## MgPt in P4/mmm
hybrid DFT (HSE06) results
conventional cell volume (2 atoms): 30.91 Å³
volume per atom: 15.46 Å³

## Hf3SiN in Cmcm
DFT (r2SCAN) results
conventional cell volume: 316.4 Å³
number of formula units Z: 4

## Mn5FePt2Ni8 in P-1
SevenNet-l3i5 (machine-learned potential) results
conventional cell volume: 194.8 Å³
number of atoms in the cell: 16

## LiY2Si2 in P4/mbm
rSCAN results
conventional cell volume: 214.3 Å³
number of formula units Z: 2

## SrBa2PbTe4 in P2/m
DFT-PBEsol results
conventional cell volume (Z = 1): 306.2 Å³
volume per atom: 38.28 Å³

## Cd3Zn3S2Se4 in Pm
DFT (r2SCAN) results
conventional cell volume (Z = 1): 294.5 Å³

## In3Ga2AsSb4 in R3m
r2SCAN+rVV10 results
conventional cell volume (hexagonal axes): 925.5 Å³
number of atoms in the cell: 30

## Sc2Ni3Si4 in Cmce
DFT (r2SCAN) results
conventional cell volume: 483.1 Å³
number of formula units Z: 4
volume per atom: 13.42 Å³

## W2MoO9 in Cmmm
RPBE results
conventional cell volume: 371.4 Å³
number of formula units Z: 2

## Sr4Te2Br3Cl in Cm
r2SCAN+D3(BJ) results
conventional cell volume: 684.3 Å³
number of atoms in the cell: 20

## IrAu8 in I4/mmm
PET-MAD-S 1.6 (machine-learned potential) results
conventional cell volume: 310.0 Å³
number of formula units Z: 2

## YGaGe2 in P4/mmm
DFT (r2SCAN) results
conventional cell volume: 78.54 Å³
number of formula units Z: 1